Compound & Space group & Theory & Remark & Result \\
\hline
monoclinic Ga$_{3}$InAs$_{2}$Sb$_{2}$ & #8 & SevenNet-0 (machine-learned potential) & - & unit cell volume 452.3 Å³; number of formula units Z 2; volume per atom 28.27 Å³ \\
Pt4NiGe5 & P3m1 & SevenNet-l3i5 (machine-learned potential) & - & unit cell volume 174.4 Å³; number of formula units Z 1 \\
Sc2Fe & I4/mcm & PET-OMAD-S (machine-learned potential) & - & unit cell volume (12 atoms) 213.9 Å³; volume per atom 17.83 Å³ \\
trigonal RhSc$_{15}$C$_{8}$ & #156 & r²SCAN & - & unit cell volume 421.0 Å³; number of formula units Z 1 \\
monoclinic WYN$_{3}$ & #11 & LDA & - & unit cell volume (Z = 2) 149.1 Å³ \\
tetragonal Ga$_{2}$CuNi & #119 & HSE06 & - & unit cell volume 102.1 Å³; number of formula units Z 2; volume per atom 12.76 Å³ \\
trigonal Zn$_{4}$S$_{3}$Se & #156 & PBEsol & - & unit cell volume 160.1 Å³; number of formula units Z 1 \\
In3Ga2Al3N8 & P3m1 & PBE & - & unit cell volume 206.2 Å³; number of formula units Z 1 \\
CdSnSe & R3m & PBEsol & - & unit cell volume (hexagonal axes, Z = 3) 267.0 Å³ \\
orthorhombic Ti$_{2}$Ca$_{2}$S$_{3}$O$_{3}$ & #42 & r²SCAN & - & unit cell volume (Z = 4) 640.8 Å³ \\
FeNaCs$_{2}$Cl$_{6}$ double perovskite & #225 & HSE06 & - & unit cell volume 1140 Å³; number of formula units Z 4 \\
orthorhombic SnLaK & #62 & r²SCAN & - & unit cell volume (Z = 4) 470.5 Å³ \\
Pb2ZnS2Se & P-3m1 & PET-OMat-S (machine-learned potential) & - & unit cell volume (6 atoms) 144.4 Å³; volume per atom 24.07 Å³ \\
rhombohedral ordered Cd$_{0.5}$Zn$_{0.5}$S & #160 & PBEsol & - & unit cell volume (hexagonal axes, 12 atoms) 262.6 Å³ \\
A15 AuV$_{3}$ & #223 & CHGNet 0.3.0 (machine-learned potential) & - & unit cell volume 116.2 Å³; number of atoms in the cell 8; volume per atom 14.52 Å³ \\
triclinic NbTa$_{3}$N$_{4}$O$_{4}$ & #1 & PET-OMat-S (machine-learned potential) & - & unit cell volume 131.2 Å³; number of formula units Z 1 \\
monoclinic InRb$_{2}$CsBr$_{4}$ & #10 & r²SCAN & - & unit cell volume 336.8 Å³; number of formula units Z 1; volume per atom 42.10 Å³ \\
orthorhombic Sc$_{3}$Al$_{2}$N$_{5}$ & #71 & PBEsol & - & unit cell volume 201.9 Å³; number of formula units Z 2 \\
tetragonal Ni$_{9}$PtFe$_{2}$ & #123 & PBEsol & - & unit cell volume 131.5 Å³; number of atoms in the cell 12; volume per atom 10.96 Å³ \\
tetragonal Au$_{3}$HgY$_{2}$Mg$_{2}$ & #107 & vdW-DF & - & unit cell volume (Z = 2) 345.5 Å³ \\
monoclinic BaHBrCl & #6 & HISS+SOC & - & unit cell volume (Z = 2) 215.1 Å³; volume per atom 26.89 Å³ \\
trigonal Zn$_{3}$Al$_{3}$Si$_{2}$TaO$_{14}$ & #150 & HSE06 & - & unit cell volume (23 atoms) 245.8 Å³ \\
trigonal Fe$_{2}$Si & #164 & r²SCAN & doubtful & unit cell volume (6 atoms) 63.69 Å³; volume per atom 10.62 Å³ \\
tetragonal SrAsNO$_{2}$ & #123 & MACE-MPA-0 (machine-learned potential) & - & unit cell volume (Z = 1) 59.50 Å³; volume per atom 11.90 Å³ \\
hexagonal CuLiK$_{3}$SiAs$_{3}$ & #174 & r²SCAN+rVV10 & - & unit cell volume (9 atoms) 226.9 Å³ \\
ZnCuP2O7 & P1 & HISS & - & unit cell volume (Z = 1) 120.4 Å³ \\
hexagonal SnSTe & #186 & LDA & doubtful: it relaxed to a cell whose proportions differ from the given one's by over 8% & unit cell volume 150.0 Å³; number of atoms in the cell 6; volume per atom 24.99 Å³ \\
Au3Zn2 & Immm & PBEsol & - & unit cell volume (Z = 2) 156.9 Å³ \\
hexagonal SiSn & #194 & PET-OMat-S (machine-learned potential) & - & unit cell volume 223.0 Å³; number of formula units Z 4 \\
monoclinic V$_{3}$TiO$_{8}$ & #10 & PBE & - & unit cell volume (12 atoms) 122.3 Å³ \\
tetragonal CoFeNi$_{2}$ & #119 & PBEsol & - & unit cell volume 84.58 Å³; number of atoms in the cell 8; volume per atom 10.57 Å³ \\
Bi2O3 & Ia-3 & r²SCAN & - & unit cell volume (Z = 16) 1372 Å³ \\